Computed values

According to PBEsol+U+V, Cr2TiV2O10 in P21/c (element: Cr) has a mean U by linear response of 6.85 eV, a mean V to the ligands by linear response of 1.31 eV and a d share of the valence-band top by PBEsol+U+V of 15 %.